First-principles data

crystal & space group & case & functional & remark & result \\
\hline
Ag2VO2(AsO4) & P-1 & Mo on As's site & r²SCAN with HSE06 band edges & - & N$_{unpaired}$ (q = +1) 0.00; N$_{unpaired}$ (q = 0) 1; N$_{unpaired}$ (q = -1) 0.00 \\
half-Heusler BiCoZr & - & vacancy on the Zr sublattice & r²SCAN with HSE06 band edges & further charges may be stable & N$_{unpaired}$ (q = 0) 2; N$_{unpaired}$ (q = -1) 3; N$_{unpaired}$ (q = -3) 1; N$_{unpaired}$ (q = -4) 0.00 \\
tetragonal ordered Ga$_{0.5}$Al$_{0.5}$P & #115 & Ni at the Ga position & r²SCAN with HSE06 band edges & - & N$_{unpaired}$ (q = +1) 0.00; N$_{unpaired}$ (q = 0) 3; N$_{unpaired}$ (q = -1) 2; N$_{unpaired}$ (q = -2) 1 \\
mullite-type Al$_{4}$Bi$_{2}$O$_{9}$ & - & Sn at the Bi position & r²SCAN with HSE06 band edges & - & N$_{unpaired}$ (q = +1) 0.00; N$_{unpaired}$ (q = 0) 1; N$_{unpaired}$ (q = -1) 0.00 \\